Computed values

Formula; Symmetry; Case; Method; Remark; Result; lab value
SrLiSb; P-6m2, No. 187; keeping the SrLiBi lattice; DFT (PBEsol); -; lowest optical phonon frequency at Γ (imaginary shown as negative) 75.25 cm-1; -
Ba3MoO6; C2/m, No. 12; (001) biaxial strain, ε = +1.5%; r2SCAN meta-GGA; -; "lowest optical phonon frequency at Γ (imaginary shown as negative) 52.71 cm-1; mean high-frequency relative permittivity 4.453; mean long-wavelength refractive index 2.110"; -
Pt7ZnSi2; I4/mmm, No. 139; -; MACE-MPA-0 (machine-learned potential); -; lowest optical phonon frequency at Γ (imaginary shown as negative) 50.54 cm-1; -
TaNiCu2; P4/mmm; -; PET-OMat-S (machine-learned potential); -; lowest optical phonon frequency at Γ (imaginary shown as negative) 128.3 cm-1; -
Nb2Pb; I4/mmm, No. 139; -; DFT (PBEsol); -; lowest optical phonon frequency at Γ (imaginary shown as negative) 136.9 cm-1; -
Na3AuI2; I4/mmm, No. 139; -; DFT (PBEsol); -; "lowest optical phonon frequency at Γ (imaginary shown as negative) 20.15 cm-1; mean high-frequency relative permittivity 4.238; mean long-wavelength refractive index 2.059; optical birefringence (extraordinary minus ordinary) -0.025"; -
AlBr2I; P-1, No. 2; -; rVV10; -; lowest optical phonon frequency at Γ (imaginary shown as negative) 22.01 cm-1; -
Ir4Ni; Immm, No. 71; -; MACE-MPA-0 (machine-learned potential); -; lowest optical phonon frequency at Γ (imaginary shown as negative) 96.30 cm-1; -
MgZn4S5; R3m, No. 160; keeping the MgCd4S5 lattice; PET-OMAD-S (machine-learned potential); -; lowest optical phonon frequency at Γ (imaginary shown as negative) 45.35 cm-1; -
TiVGe2Si2; F222, No. 22; -; DFT (PBEsol); -; "lowest optical phonon frequency at Γ (imaginary shown as negative) 126.6 cm-1; λ 0.214; electron mean free path λ (300 K) 13.36 nm"; -
AgSn2; Fm-3m, No. 225; keeping the CuSn2 lattice; DFT-LDA; -; lowest optical phonon frequency at Γ (imaginary shown as negative) 137.5 cm-1; -
ZnTa2Se6; P4_2/mnm, No. 136; -; SevenNet-0 (machine-learned potential); -; lowest optical phonon frequency at Γ (imaginary shown as negative) -40.08 cm-1; -
NbIr3; Pm-3m; +2.25% biaxial strain in the (001) plane, other dimensions held; HSE06 hybrid DFT; doubtful: differences from other cells or methods may come from unequal k-meshes, smearings or other settings; lowest optical phonon frequency at Γ (imaginary shown as negative) 121.1 cm-1; -
CaIn2SnO6; R3, No. 146; -; PET-OMat-S (machine-learned potential); -; lowest optical phonon frequency at Γ (imaginary shown as negative) 124.9 cm-1; -
HfSnS4; P-3m1, No. 164; -; r2SCAN+D3(BJ); -; "lowest optical phonon frequency at Γ (imaginary shown as negative) 24.25 cm-1; isotropic average of the lattice thermal conductivity tensor at 300 K 11.29 W m-1 K-1; lattice thermal conductivity perpendicular to the c axis at 300 K 16.18 W m-1 K-1; isotopically pure lattice thermal conductivity κ_pure at 300 K, averaged over x, y and z 11.47 W m-1 K-1"; -
Au2B; P6_3/mmc, No. 194; -; AM05; -; lowest optical phonon frequency at Γ (imaginary shown as negative) 41.57 cm-1; -
Ni2In3; P-3m1, No. 164; uniaxial strain ∥ [11-20]: -0.8%; DFT (PBEsol); -; lowest optical phonon frequency at Γ (imaginary shown as negative) 111.2 cm-1; -
SnGeSi; C2/m, No. 12; (100) biaxial strain, ε = -2.4%; PET-OMAD-S (machine-learned potential); -; lowest optical phonon frequency at Γ (imaginary shown as negative) 48.51 cm-1; -
ZnIn2SeS3; Cm, No. 8; -; r2SCAN meta-GGA; -; "lowest optical phonon frequency at Γ (imaginary shown as negative) 74.08 cm-1; mean high-frequency relative permittivity 5.805; mean long-wavelength refractive index 2.409"; -
RbNaZn2As2; P-3m1, No. 164; -; DFT (PBEsol); -; lowest optical phonon frequency at Γ (imaginary shown as negative) 49.38 cm-1; -
K2MgGeS4; I-42m, No. 121; -; r2SCAN meta-GGA; -; "lowest optical phonon frequency at Γ (imaginary shown as negative) 88.27 cm-1; mean high-frequency relative permittivity 4.010; mean long-wavelength refractive index 2.002; optical birefringence (extraordinary minus ordinary) 0.122"; -
TiTaNb2C2; P3m1; -; PET-OMAD-S (machine-learned potential); -; lowest optical phonon frequency at Γ (imaginary shown as negative) 55.96 cm-1; -
Au4BP; P4/mmm, No. 123; -; SevenNet-l3i5 (machine-learned potential); -; lowest optical phonon frequency at Γ (imaginary shown as negative) -91.38 cm-1; -
CuC2P3; Cmcm; -; rVV10; -; lowest optical phonon frequency at Γ (imaginary shown as negative) 15.52 cm-1; -
Na2MoO2S2; C2/c, No. 15; -; HSE06 hybrid DFT; doubtful: it relaxed to a cell whose proportions differ from the given one's by over 8%; lowest optical phonon frequency at Γ (imaginary shown as negative) 49.61 cm-1; -
Cd2SiO4; I-42d, No. 122; -; DFT (PBEsol); -; lowest optical phonon frequency at Γ (imaginary shown as negative) 66.57 cm-1; -
Te2O3F2; P-1, No. 2; -; r2SCAN+D3(BJ); -; lowest optical phonon frequency at Γ (imaginary shown as negative) 77.02 cm-1; -
WB2; R-3m; -; HSE06 hybrid DFT; -; lowest optical phonon frequency at Γ (imaginary shown as negative) 142.7 cm-1; -
B2AsSb; R3m, No. 160; -; MACE-MPA-0 (machine-learned potential); -; lowest optical phonon frequency at Γ (imaginary shown as negative) 74.02 cm-1; -
Ag2CuSbS4; I-4, No. 82; -; PET-OMAD-S (machine-learned potential); -; "lowest optical phonon frequency at Γ (imaginary shown as negative) 32.15 cm-1; isotropic average of the lattice thermal conductivity tensor at 300 K 0.947 W m-1 K-1; lattice thermal conductivity perpendicular to the c axis at 300 K 0.967 W m-1 K-1; κph ∥ c at 300 K 0.908 W m-1 K-1; isotopically pure lattice thermal conductivity κ_pure at 300 K, averaged over x, y and z 0.949 W m-1 K-1"; -
Mg2SiO4; P-3m1, No. 164; (0001) biaxial strain, ε = +0.5%; r2SCAN meta-GGA; -; "lowest optical phonon frequency at Γ (imaginary shown as negative) 157.2 cm-1; isotropic average of the lattice thermal conductivity tensor at 300 K 8.452 W m-1 K-1; lattice thermal conductivity perpendicular to the c axis at 300 K 5.689 W m-1 K-1; κph ∥ c at 300 K 13.98 W m-1 K-1; isotopically pure lattice thermal conductivity κ_pure at 300 K, averaged over x, y and z 8.609 W m-1 K-1"; unstrained Mg2SiO4 (forsterite, Pnma): thermal conductivity = 5.12 W/(m K), thermal conductivity = 3.336 W/(m K) (ceramic), thermal conductivity = 3.3 W/(m K) (ceramic)
BaHfSe3; P6_3/mmc, No. 194; -; PET-OMat-S (machine-learned potential); -; lowest optical phonon frequency at Γ (imaginary shown as negative) -63.66 cm-1; -